Compound & Space group & Case & Method & Remark & Result \\
\hline
Y$_{8}$MgNi$_{2}$Al & Imm2, no. 44 & - & r²SCAN & - & mean atoms-in-molecules (AIM) charge on Y 1.00 e; mean atoms-in-molecules (AIM) charge on Mg -0.49 e; mean atoms-in-molecules (AIM) charge on Ni -2.49 e; mean atoms-in-molecules (AIM) charge on Al -2.31 e \\
Ca$_{2}$TiSiO$_{6}$ & Fm$\bar{3}$m, no. 225 & p-type conduction & HSE06 + SOC & - & thermopower S with 1e+18 carriers/cm³ at 300 K 688 μV/K; thermopower S with 1e+19 carriers/cm³ at 300 K 490 μV/K; thermopower S with 1e+20 carriers/cm³ at 300 K 296 μV/K; thermopower S with 1e+21 carriers/cm³ at 300 K 131 μV/K \\
La$_{5}$MgCu$_{4}$ & P4/mmm, no. 123 & - & r²SCAN & - & calculated bandgap energy 0.00 eV \\
Cs4ZnP2 & R-3m & - & r²SCAN+rVV10 & - & electron effective mass 0.34 m0 \\
OsPd$_{11}$Au$_{4}$Sn$_{16}$ & P$\bar{3}$m1, no. 164 & - & r²SCAN & - & cell volume per atom 20.6 A^3/atom \\
InAl4Sb5 & Imm2 & Sb vacancy, site 2b at 0 0.5 0.22 & r²SCAN+rVV10 with HSE06 band edges & further charges may be stable & ZPL (e⁻ capture at q = +1) 0.97 eV; Franck–Condon shift for electron capture at charge +1 0.24 eV; mean energy of the phonons coupled to electron capture by a center of charge +1 18 meV; lower bound on the Huang–Rhys factor S for electron capture in charge state +1 13.3; classical barrier for nonradiative electron capture in the +1 charge state 0.56 eV; E$_{em}$ (radiative e⁻ capture, initial charge +1) 0.73 eV \\
LiSc$_{2}$I$_{6}$ & P$\bar{1}$, no. 2 & - & r²SCAN+rVV10 & - & Sc spin moment magnitude (with SOC) 0.34 μ_B \\
CrB-type PrGa & - & - & r²SCAN & - & EFG tensor eigenvalue V$_{zz}$ for Ga -2.52 ×10²¹ V/m²; gallium electric field gradient (EFG) asymmetry parameter 0.84; Ga quadrupolar coupling constant C$_{Q}$ (absolute value) 10.4 MHz; highest NQR transition frequency for Ga 5.80 MHz \\
L12 ScPt$_{3}$ & Pm$\bar{3}$m, no. 221 & - & r²SCAN & - & closest Sc–Pt contact distance 2.81 angstrom \\
SrIn$_{3}$ & P6$_{3}$/mmc, no. 194 & - & r²SCAN & - & cell volume per atom 28.9 A^3/atom \\
Rb$_{8}$ZrMo$_{6}$O$_{24}$ & C2/m, no. 12 & (110) face, O-terminated, with Rb and 2 O beneath & r²SCAN & - & perpendicular relaxation of the outermost oxygen atoms away from the slab's central plane -0.12 angstrom \\
ordered Mg$_{0.25}$Hg$_{0.75}$Te & I$\bar{4}$2m, no. 121 & mobile electrons & HSE06 + SOC & - & thermopower S with 1e+18 carriers/cm³ at 900 K -258 μV/K; thermopower S with 1e+19 carriers/cm³ at 900 K -133 μV/K \\